Sc$_3$RhGaAl$_2$Ge$_2$ in Amm2, No. 38 by r2SCAN meta-GGA → plasma energy (a) 2.9 eV, plasma energy (b) 2.7 eV, plasma energy (c) 2.6 eV